Calculated properties

Hf4CoBi2 [I4/mcm, tetragonal] was studied in r²SCAN, where its cell volume equals 625.8 Å³, its number of atoms in the cell equals 28 and its volume per atom equals 22.35 Å³. Within r²SCAN, MnPd4Cu3Ni [Fmm2, orthorhombic] is found to have a cell volume of 478.6 Å³ and a number of atoms in the cell of 36. Within r²SCAN, MgNi6P4 [P-6m2, hexagonal] is found to have a cell volume of 129.7 Å³ and a number of atoms in the cell of 11. Within AM05, Ba2CuO2ClBr [I4mm, tetragonal] is found to have a cell volume of 293.3 Å³, a number of formula units Z of 2 and a volume per atom of 20.95 Å³. Within SevenNet-0 (machine-learned potential), NaLaPb2O6 [Amm2, orthorhombic] is found to have a cell volume (Z = 2) of 311.8 Å³. Nowotny–Juza LiMgAs was studied in MS2, where its cell volume equals 233.5 Å³ and its number of atoms in the cell equals 12. CaSc2HfO6 [R-3, rhombohedral] was studied in BLYP, where its cell volume (hexagonal axes) equals 441.2 Å³, its number of formula units Z equals 3 and its volume per atom equals 14.71 Å³. Within r²SCAN, Pa2NiIn4Te2 [I4/mmm] is found to have a cell volume of 456.3 Å³, a number of atoms in the cell of 18 and a volume per atom of 25.35 Å³. LiAgPbSnS2Se2 [P1, triclinic] was studied in TPSS, where its cell volume (Z = 1) equals 200.9 Å³ and its volume per atom equals 25.12 Å³. Within r²SCAN, theta-aluminium oxide [C2/m, monoclinic] is found to have a cell volume (Z = 4) of 187.0 Å³. corundum-type indium sesquioxide was studied in MACE-MPA-0 (machine-learned potential), where its cell volume (hexagonal axes) equals 397.1 Å³ and its number of atoms in the cell equals 30. Within r²SCAN, SnCoGe [F-43m] is found to have a cell volume of 204.4 Å³, a number of formula units Z of 4 and a volume per atom of 17.04 Å³. Ca2MgHgN2I2 [Cmm2] was studied in PBEsol+D3, where its cell volume equals 401.4 Å³ and its number of formula units Z equals 2. Within r²SCAN, SrZrSb [I4/mmm, tetragonal] is found to have a cell volume of 357.3 Å³ and a number of formula units Z of 4. HfCo2 [Fd-3m, cubic] was studied in LDA, where its cell volume equals 300.4 Å³ and its number of formula units Z equals 8. BaAu5 [P6/mmm, hexagonal] was studied in r²SCAN, where its cell volume equals 133.5 Å³ and its number of atoms in the cell equals 6.